Computed values

Compound  Space group  Functional  Vibrational contribution to the entropy at 50 K [J/(mol K)]  Vibrational contribution to the entropy at 100 K [J/(mol K)]  Vibrational contribution to the entropy at 200 K [J/(mol K)]  Vibrational contribution to the entropy at 298 K [J/(mol K)]  Vibrational contribution to the entropy at 600 K [J/(mol K)]  Vibrational contribution to the entropy at 1000 K [J/(mol K)]  measured
orthorhombic sodium iodate (NaIO3)  Pnma  r2SCAN  13.5  40.0  88.0  125.0  201.0  262.0  standard entropy = 135.1 J/(mol K) (298 K)